Formula, Space group, Method, Result
Li₃Y₂TiS₆, "C2/m, monoclinic", DFT (r2SCAN), "electrons per atom (filled shells, Y 4d) 1.8; electrons per atom (filled shells, Ti 3d) 2.6; band centre from the valence band top (filled shells, Ti 3d) -2.53 eV; electrons per atom (filled shells, S 3p) 4.9; band centre from the valence band top (filled shells, S 3p) -3.28 eV"
TiV2Se6, C2/m, r²SCAN+rVV10, "electrons per atom (filled shells, Ti 3d) 2.7; band centre from the Fermi level (filled shells, Ti 3d) -2.82 eV; electrons per atom (filled shells, V 3d) 3.8; band centre from the Fermi level (filled shells, V 3d) -2.34 eV; electrons per atom (filled shells, Se 4p) 4.4; band centre from the Fermi level (filled shells, Se 4p) -3.01 eV"
TaCrRh₆, "P4/mmm, tetragonal", DFT (r2SCAN), "electrons per atom (filled shells, Ta 5d) 3.7; band centre from the Fermi level (filled shells, Ta 5d) -3.33 eV; electrons per atom (filled shells, Cr 3d) 4.9; band centre from the Fermi level (filled shells, Cr 3d) -2.15 eV; electrons per atom (filled shells, Rh 4d) 8.2; band centre from the Fermi level (filled shells, Rh 4d) -3.00 eV"
Tb₂Ni₃B₆, "Cmmm, orthorhombic", DFT (r2SCAN), "electrons per atom (filled shells, Tb 5d) 2.1; band centre from the Fermi level (filled shells, Tb 5d) -3.74 eV; electrons per atom (filled shells, Ni 3d) 8.7; band centre from the Fermi level (filled shells, Ni 3d) -2.59 eV; electrons per atom (filled shells, B 2p) 2.6; band centre from the Fermi level (filled shells, B 2p) -4.18 eV"
CaPt₇Sb₂P₂, "I4/mmm, tetragonal", DFT (r2SCAN), "electrons per atom (filled shells, Pt 5d) 9.0; band centre from the Fermi level (filled shells, Pt 5d) -3.54 eV; electrons per atom (filled shells, Sb 5s) 1.8; band centre from the Fermi level (filled shells, Sb 5s) -9.34 eV; electrons per atom (filled shells, Sb 5p) 3.1; band centre from the Fermi level (filled shells, Sb 5p) -3.55 eV"
C₂₂H₁₈CdN₈O₈, "P1̄, triclinic", r²SCAN+rVV10, "electrons per atom (filled shells, N 2p) 3.2; band centre from the valence band top (filled shells, N 2p) -5.26 eV; electrons per atom (filled shells, H 1s) 0.7; band centre from the valence band top (filled shells, H 1s) -6.10 eV"
Fe₄Ni₂GeSi, "P4̄m2, tetragonal", DFT (r2SCAN), "electrons per atom (filled shells, Ge 4p) 3.4; band centre from the Fermi level (filled shells, Ge 4p) -4.93 eV; electrons per atom (filled shells, Si 3p) 3.3; band centre from the Fermi level (filled shells, Si 3p) -4.94 eV"
ScCuAuAl, "F4̄3m, cubic", DFT (r2SCAN), "electrons per atom (filled shells, Sc 3d) 2.0; band centre from the Fermi level (filled shells, Sc 3d) -2.46 eV; electrons per atom (filled shells, Cu 3d) 9.7; band centre from the Fermi level (filled shells, Cu 3d) -3.18 eV; electrons per atom (filled shells, Au 5d) 9.5; band centre from the Fermi level (filled shells, Au 5d) -5.62 eV"